First-principles data

Pt₂PdSi in Cmcm by r²SCAN → calculated band gap with SOC 0.00 eV